Q: What does DFT (r2SCAN) give for Ca2PbTiSi2O10 (P-1)?
A: The total magnetic moment per formula unit is 0.00 μB.

Task: estimate the DFT-PBEsol result for tetragonal Fe2InO (I41/amd, No. 141) (remark: not the ground state).
Answer: total magnetic moment per formula unit 0.00 μB

Q: What does DFT (r2SCAN) give for CdI2-type PdTe2?
A: The total magnetic moment per formula unit is 0.00 μB.

Q: What does r2SCAN+rVV10 give for orthorhombic Bi2Cu2O5 (Iba2, No. 45)?
A: The total magnetic moment per formula unit is 0.00 μB.

Task: estimate the r2SCANh result for cubic ZnCr2O4 (Fd-3m, No. 227) (remark: in its own antiferromagnetic order).
Answer: total magnetic moment per formula unit 0.00 μB

Q: What does DFT (r2SCAN) give for hexagonal Hf3Zr3CoIn2 (P-62m, No. 189) (remark: the magnetic order is undecided)?
A: The total magnetic moment per formula unit is 0.88 μB.

Task: estimate the r2SCAN+U result for Li2InVF6 (P1).
Answer: total magnetic moment per formula unit 2.0 μB

Q: What does DFT (r2SCAN) give for orthorhombic LiSi2P3 (Cmc21, No. 36)?
A: The total magnetic moment per formula unit is 0.00 μB.

Task: estimate the r2SCAN+U result for CuNi4O8 (R-3m).
Answer: total magnetic moment per formula unit 1.00 μB

Q: What does DFT (r2SCAN) give for Ni6GeP2 (P-62c)?
A: The total magnetic moment per formula unit is 0.00 μB.

Q: What does hybrid DFT (HSE06) give for orthorhombic Zr11VO24 (Pmm2, No. 25)?
A: The total magnetic moment per formula unit is 1.00 μB.

Q: What does r2SCAN+rVV10 give for Ta4W2Re2O23 (R32)?
A: The total magnetic moment per formula unit is 0.00 μB.

Q: What does PBE+U give for monoclinic Co2VMoO8 (C2/m, No. 12) (remark: another spin order may be lower)?
A: The total magnetic moment per formula unit is 1.00 μB.

Task: estimate the DFT (r2SCAN) result for orthorhombic YCrO3 (Pnma, No. 62).
Answer: total magnetic moment per formula unit 0.00 μB

Task: estimate the DFT-PBE result for orthorhombic CsBa2I5 (Cmcm, No. 63).
Answer: total magnetic moment per formula unit 0.00 μB

Task: estimate the DFT (r2SCAN) result for Ca5CdSi2 (I4/mcm).
Answer: total magnetic moment per formula unit 0.00 μB

Q: What does DFT (r2SCAN) give for triclinic Ag16Cu8RhO4(PO4)7 (P1, No. 1)?
A: The total magnetic moment per formula unit is 0.00 μB.

Task: estimate the HSEsol result for cubic perovskite BaRuO3 (Pm-3m).
Answer: total magnetic moment per formula unit 2.16 μB

Q: What does r2SCAN+rVV10 give for monoclinic Rb8Cu3Pd9S16 (P2/m, No. 10) (remark: the magnetic order is undecided)?
A: The total magnetic moment per formula unit is 1.00 μB.

Q: What does AM05 give for cubic MnPtPdCu (F-43m, No. 216) (remark: not the ground state)?
A: The total magnetic moment per formula unit is 4.37 μB.

Task: estimate the DFT (r2SCAN) result for triclinic Ca3Fe3N5 (P-1, No. 2).
Answer: total magnetic moment per formula unit 0.00 μB

Q: What does r2SCAN+rVV10 give for Cu3AsS4 (Pmn21)?
A: The total magnetic moment per formula unit is 0.00 μB.

Q: What does PBEsol+U give for tetragonal Ce3Ni2O6 (I4/mmm, No. 139) (remark: another spin order may be lower)?
A: The total magnetic moment per formula unit is 4.00 μB.

Task: estimate the r2SCAN+SOC result for CuAu-I-type IrMn.
Answer: total magnetic moment per formula unit 0.01 μB

Q: What does DFT (r2SCAN) give for cubic Li3ScO3 (Pm-3m, No. 221)?
A: The total magnetic moment per formula unit is 0.00 μB.

Task: estimate the DFT-PBEsol result for tetragonal Y2TiNbGe2 (P-4m2, No. 115).
Answer: total magnetic moment per formula unit 0.00 μB

Task: estimate the r2SCAN+rVV10 result for tetragonal SrCaVO4 (I4mm, No. 107) (remark: other calculations of this phase find no net moment).
Answer: total magnetic moment per formula unit 0.98 μB

Q: What does DFT (r2SCAN) give for tetragonal TbHfNi2Sb2 (P-4m2, No. 115) (remark: 4f moments left out)?
A: The total magnetic moment per formula unit is 0.00 μB.

Q: What does DFT (r2SCAN) give for hexagonal Na2Ra (P63/mmc, No. 194)?
A: The total magnetic moment per formula unit is 0.00 μB.

Q: What does PBE+U give for tetragonal CsNa3V2F12 (P-4m2, No. 115) (remark: another spin order may be lower)?
A: The total magnetic moment per formula unit is 2.00 μB.

Q: What does PBE+U give for rhombohedral Cs2FeS2O8 (R-3m, No. 166)?
A: The total magnetic moment per formula unit is 0.00 μB.

Task: estimate the DFT (r2SCAN) result for monoclinic Zr2Ti2Co2In5 (P2/m, No. 10).
Answer: total magnetic moment per formula unit 0.00 μB